Calculated properties

Q: What does r2SCAN give for MnGe (manganese monogermanide) (C2/m, #12)?
A: The stiffness coefficient c44 is 58.5 GPa, the stiffness coefficient c55 is 42.6 GPa, the stiffness coefficient c66 is 49.7 GPa, the stiffness coefficient c15 is -5.3 GPa, the stiffness coefficient c25 is -6.8 GPa and the stiffness coefficient c35 is 33.3 GPa.